First-principles data

1. In₄Bi in P-3m1: MACE-MPA-0 (machine-learned potential) cell volume (Z = 1) 144.1 Å³
2. Ge₃Se₂Te in Immm: PBEsol cell volume 275.1 Å³, number of atoms in the cell 12
3. Ba₆Y₁₇InO₃₂ in Pm: r2SCAN+rVV10 cell volume (56 atoms) 849.5 Å³
4. NiP₂O₆ in P-31m: PBEsol (remark: not the ground state) cell volume 75.88 Å³, number of atoms in the cell 9
5. CaV₂(PO₄)₂F₂ in C2: r2SCAN+U cell volume (Z = 2) 363.9 Å³
6. Mg2Zn4SeTe5 in P3m1: HSE06 cell volume (Z = 1) 353.0 Å³
7. Cu₂NbO₄F in Pnnm: r2SCAN cell volume (32 atoms) 398.7 Å³, volume per atom 12.46 Å³
8. Cd₂CrAl₃O₈ in R-3m: r2SCAN cell volume (hexagonal axes, Z = 3) 451.0 Å³